DFT results

Ca5N2S2 (space group C2/m, No. 12), temp. 600 K | r2SCAN | third-order force as a percentage of the second-order force for classical thermal displacements: 23 | four-phonon share of heat-carrying phonon scattering in per cent: 17 | tunnelling contribution as a percentage of thermal conductivity: 25